DFT results

Crystal, Space group, System, Functional, Remark, Result
MgS2, "Pa-3, No. 205", hole carriers, HSE06 + spin-orbit coupling, -, thermopower at 900 K for a doping level of 1e+18 cm⁻³ 763 μV K⁻¹; thermopower at 900 K for a doping level of 1e+19 cm⁻³ 564 μV K⁻¹; thermopower at 900 K for a doping level of 1e+20 cm⁻³ 366 μV K⁻¹; thermopower at 900 K for a doping level of 1e+21 cm⁻³ 173 μV K⁻¹
ordered CdTe0.25Se0.75, "R3m, No. 160", mobile electrons, r2SCAN + spin-orbit coupling, "The undoped crystal's own electrons and holes change the coefficient by 10 μV/K or more up to 10¹⁸ per cm³ at 600 K and up to 10¹⁹ at 900 K, and the second set's often at heavier doping and lower temperature too. Those values hang on the gap, and on giving electrons and holes the same relaxation time. r2SCAN usually makes a gap too narrow. HSE06 gives these bands a gap of 0.63 eV", thermopower at 900 K for a doping level of 1e+18 cm⁻³ -154 μV K⁻¹; thermopower at 900 K for a doping level of 1e+19 cm⁻³ -158 μV K⁻¹
SrP, P-62m, holes, HSE06 + spin-orbit coupling, -, thermopower at 900 K for a doping level of 1e+18 cm⁻³ 625 μV K⁻¹; thermopower at 900 K for a doping level of 1e+19 cm⁻³ 441 μV K⁻¹; thermopower at 900 K for a doping level of 1e+20 cm⁻³ 249 μV K⁻¹; thermopower at 900 K for a doping level of 1e+21 cm⁻³ 88 μV K⁻¹
TlCuZrS3, Cmcm, holes, r2SCAN + spin-orbit coupling, "The undoped crystal's own electrons and holes change the coefficient by 10 μV/K or more up to 10¹⁹ per cm³ at 900 K, and the second set's often at heavier doping and lower temperature too. Those values hang on the gap, and on giving electrons and holes the same relaxation time. r2SCAN usually makes a gap too narrow", thermopower at 900 K for a doping level of 1e+18 cm⁻³ 232 μV K⁻¹; thermopower at 900 K for a doping level of 1e+19 cm⁻³ 450 μV K⁻¹; thermopower at 900 K for a doping level of 1e+20 cm⁻³ 270 μV K⁻¹; thermopower at 900 K for a doping level of 1e+21 cm⁻³ 114 μV K⁻¹
MgAgAs-type HoAuSn, -, mobile electrons, r2SCAN + spin-orbit coupling, "The undoped crystal's own electrons and holes change the coefficient by 10 μV/K or more up to 10²⁰ per cm³ at 300 K, up to 10²⁰ at 600 K and up to 10²⁰ at 900 K, and the second set's often at heavier doping and lower temperature too. Those values hang on the overlap, and on giving electrons and holes the same relaxation time. r2SCAN can close a real gap. In the DFT code and without spin-orbit coupling, HSE06 gives these bands a gap of 0.21 eV", thermopower at 900 K for a doping level of 1e+18 cm⁻³ -45 μV K⁻¹; thermopower at 900 K for a doping level of 1e+19 cm⁻³ -50 μV K⁻¹; thermopower at 900 K for a doping level of 1e+20 cm⁻³ -93 μV K⁻¹; thermopower at 900 K for a doping level of 1e+21 cm⁻³ -94 μV K⁻¹
NaMg(SO4)F·2H2O, P21/m, electrons, HSE06 + spin-orbit coupling, -, thermopower at 900 K for a doping level of 1e+18 cm⁻³ -552 μV K⁻¹; thermopower at 900 K for a doping level of 1e+19 cm⁻³ -355 μV K⁻¹; thermopower at 900 K for a doping level of 1e+20 cm⁻³ -170 μV K⁻¹
Y4N2Te2S, "C2/m, No. 12", mobile electrons, HSE06 + spin-orbit coupling, -, thermopower at 900 K for a doping level of 1e+18 cm⁻³ -666 μV K⁻¹; thermopower at 900 K for a doping level of 1e+19 cm⁻³ -468 μV K⁻¹; thermopower at 900 K for a doping level of 1e+20 cm⁻³ -271 μV K⁻¹; thermopower at 900 K for a doping level of 1e+21 cm⁻³ -79 μV K⁻¹
AgAlTeSe, "I2_12_12_1, No. 24", mobile electrons, r2SCAN + spin-orbit coupling, -, thermopower at 900 K for a doping level of 1e+18 cm⁻³ -417 μV K⁻¹; thermopower at 900 K for a doping level of 1e+19 cm⁻³ -227 μV K⁻¹; thermopower at 900 K for a doping level of 1e+20 cm⁻³ -87 μV K⁻¹
GaTe, "R3m, No. 160", hole carriers, r2SCAN + spin-orbit coupling, "The undoped crystal's own electrons and holes change the coefficient by 10 μV/K or more up to 10¹⁸ per cm³ at 600 K and up to 10¹⁹ at 900 K, and the second set's often at heavier doping and lower temperature too. Those values hang on the gap, and on giving electrons and holes the same relaxation time. r2SCAN usually makes a gap too narrow. HSE06 gives these bands a gap of 0.87 eV", thermopower at 900 K for a doping level of 1e+18 cm⁻³ 70 μV K⁻¹; thermopower at 900 K for a doping level of 1e+19 cm⁻³ 292 μV K⁻¹; thermopower at 900 K for a doping level of 1e+20 cm⁻³ 146 μV K⁻¹
monoclinic As2Se3, "P2_1/c, No. 14", hole carriers, r2SCAN + spin-orbit coupling, -, thermopower at 900 K for a doping level of 1e+18 cm⁻³ 694 μV K⁻¹; thermopower at 900 K for a doping level of 1e+19 cm⁻³ 498 μV K⁻¹; thermopower at 900 K for a doping level of 1e+20 cm⁻³ 302 μV K⁻¹; thermopower at 900 K for a doping level of 1e+21 cm⁻³ 124 μV K⁻¹
Ba4B2ON4, "Cmce, No. 64", mobile electrons, HSE06 + spin-orbit coupling, -, thermopower at 900 K for a doping level of 1e+18 cm⁻³ -742 μV K⁻¹; thermopower at 900 K for a doping level of 1e+19 cm⁻³ -543 μV K⁻¹; thermopower at 900 K for a doping level of 1e+20 cm⁻³ -345 μV K⁻¹; thermopower at 900 K for a doping level of 1e+21 cm⁻³ -153 μV K⁻¹
BaZn2Sb2, "Pnma, No. 62", hole carriers, r2SCAN + spin-orbit coupling, "The undoped crystal's own electrons and holes change the coefficient by 10 μV/K or more up to 10¹⁹ per cm³ at 300 K, up to 10²⁰ at 600 K and up to 10²⁰ at 900 K, and the second set's often at heavier doping and lower temperature too. Those values, of which some even have their sign reversed, hang on the overlap, and on giving electrons and holes the same relaxation time. r2SCAN can close a real gap. HSE06 gives these bands a gap of 0.05 eV", thermopower at 900 K for a doping level of 1e+18 cm⁻³ -55 μV K⁻¹; thermopower at 900 K for a doping level of 1e+19 cm⁻³ -44 μV K⁻¹; thermopower at 900 K for a doping level of 1e+20 cm⁻³ 57 μV K⁻¹; thermopower at 900 K for a doping level of 1e+21 cm⁻³ 62 μV K⁻¹
CaSn2O5, Cmcm, electrons, r2SCAN + spin-orbit coupling, -, thermopower at 900 K for a doping level of 1e+18 cm⁻³ -485 μV K⁻¹; thermopower at 900 K for a doping level of 1e+19 cm⁻³ -290 μV K⁻¹; thermopower at 900 K for a doping level of 1e+20 cm⁻³ -120 μV K⁻¹
defect chalcopyrite HgAl2S4, -, mobile electrons, r2SCAN + spin-orbit coupling, -, thermopower at 900 K for a doping level of 1e+18 cm⁻³ -489 μV K⁻¹; thermopower at 900 K for a doping level of 1e+19 cm⁻³ -295 μV K⁻¹; thermopower at 900 K for a doping level of 1e+20 cm⁻³ -134 μV K⁻¹
brannerite-type ZnV2O6, C2/m, electrons, HSE06 + spin-orbit coupling, -, thermopower at 900 K for a doping level of 1e+18 cm⁻³ -882 μV K⁻¹; thermopower at 900 K for a doping level of 1e+19 cm⁻³ -684 μV K⁻¹; thermopower at 900 K for a doping level of 1e+20 cm⁻³ -486 μV K⁻¹; thermopower at 900 K for a doping level of 1e+21 cm⁻³ -288 μV K⁻¹
sulvanite-type Cu3TaTe4, -, hole carriers, HSE06 + spin-orbit coupling, -, thermopower at 900 K for a doping level of 1e+18 cm⁻³ 615 μV K⁻¹; thermopower at 900 K for a doping level of 1e+19 cm⁻³ 418 μV K⁻¹; thermopower at 900 K for a doping level of 1e+20 cm⁻³ 232 μV K⁻¹; thermopower at 900 K for a doping level of 1e+21 cm⁻³ 98 μV K⁻¹